{"compound": "Pd12O6BrCl11", "space_group": "P21", "method": "r2SCAN with the gap of HSE06, with independent particles", "thin-film extinction coefficient (k) at λ = 193 nm": 1.14, "optical constant n of the film at a wavelength of 193 nm": 2.18}
{"compound": "Cu3SnO5", "space_group": "Pna21", "method": "r2SCAN+U", "calculated E_g [eV]": 1.66}
{"compound": "monoclinic dipotassium ditungstate", "space_group": "P21/c", "system": "(0 1 0) face, 20.6 Å thick layer", "method": "HSE06", "calculated smallest valence-to-conduction band gap at the same k-point [eV]": 4.427}
{"compound": "Ag2CdSnSe2S2", "space_group": "C2", "method": "r2SCAN+rVV10", "shear modulus μ [GPa]": 12.4, "Young's modulus [GPa]": 34.7, "lateral contraction ratio ν": 0.39, "crystallographic density D_x [g cm⁻³]": 5.40, "B [GPa]": 54.8, "elastic anisotropy (universal index)": 1.2}
{"compound": "cubic perovskite CsMgCl3", "space_group": "Pm-3m", "method": "SevenNet-0 (machine-learned potential)", "lowest optical phonon frequency at Γ (imaginary shown as negative) [cm⁻¹]": 65.73}
{"compound": "BeCdSe2", "space_group": "I-42d", "system": "B substituting for Be, 1 in 8", "method": "r2SCAN", "unit cell dimension a [Å]": 5.788, "lattice constant c [Å]": 10.58, "doped-site bond distance d_avg, averaged over the 4 nearest neighbours [Å]": 2.104, "change in average atomic volume [%]": -0.487}
{"compound": "monoclinic Ba3Sn2Zn4", "space_group": "C2/m", "method": "r2SCAN", "d ln M/d ln V": 1.23, "B [GPa]": 35.8}
{"compound": "NiAs2S4", "space_group": "P21/c", "method": "the Bethe-Salpeter equation (on r2SCAN's bands)", "lowest singlet exciton binding energy from the Bethe–Salpeter equation [eV]": 0.257, "energy separation from S_1 to the first bright excitonic state [meV]": 181, "energy spacing from the lowest singlet exciton (S_1) to the first nondark one [meV]": 82, "energy of the lowest singlet exciton relative to the lowest triplet [meV]": 441.3}
{"compound": "CoCu11", "space_group": "C2/m", "method": "r2SCAN+rVV10", "ΔE_f [eV atom⁻¹]": 0.04}
{"compound": "trigonal Ca2Ni4SiSn", "space_group": "P-3m1", "method": "r2SCAN", "N(E_F) with SOC [per eV per atom]": 0.53}
{"compound": "monoclinic ClGdH2S2", "space_group": "P21/m", "method": "r2SCAN+rVV10 shifted to the HSE06 gap", "static refractive index n(0)": 2.12, "ε_∞": 4.50, "optical constant n at 589 nm": 2.19, "birefringence in the long-wavelength limit": 0.015, "589 nm birefringence": 0.026, "Abbe number V_d": 22}
{"compound": "amorphous Si0.3636N0.1818O0.4545", "system": "H interstitial defect", "method": "HSE06", "remark": "this method missed its lab check in oxides; a learned potential made the glass; HSE06 spreads holes too much in silica; only 2 of 6 sites gave a value", "σ[ε_vert(-1→0) − E_VBM] over sites [eV]": 0.16}